Computed values

| Crystal | Symmetry | Functional | Remark | Photon energy at α = 1 × 10⁴ cm⁻¹ [eV] |
|---|---|---|---|---|
| BaHgS2 (barium mercury sulfide) | R-3m, rhombohedral | r2SCAN+rVV10 with independent particles and HSE06's gap, where absorption reaches 1 per μm | by direct transitions alone, 0.65 eV above the indirect gap | 3.99 |
| InSrAsO | R3m, rhombohedral | r2SCAN with independent particles and r2SCAN's gap, where absorption reaches 1 per μm | - | 1.31 |